r2SCAN run on YPtZn4 in Cmcm finished: absorptive part of the interband relative permittivity at 0.5 eV = 124, absorptive part of the interband relative permittivity at 0.75 eV = 78, absorptive part of the interband relative permittivity at 1 eV = 54, absorptive part of the interband relative permittivity at 1.25 eV = 35, absorptive part of the interband relative permittivity at 1.5 eV = 26, absorptive part of the interband relative permittivity at 2 eV = 14
r2SCAN run on AgCoZr₂ in P4/mmm finished: absorptive part of the interband relative permittivity at 3 eV = 13, absorptive part of the interband relative permittivity at 5 eV = 8.1
r2SCAN run on AlCo₂Sn₃Y₂ in Cm finished: absorptive part of the interband relative permittivity at 3 eV = 13, absorptive part of the interband relative permittivity at 5 eV = 12
r2SCAN run on In₆Pd₄Sr in P-6m2 finished: absorptive part of the interband relative permittivity at 3 eV = 7.7, absorptive part of the interband relative permittivity at 5 eV = 5.1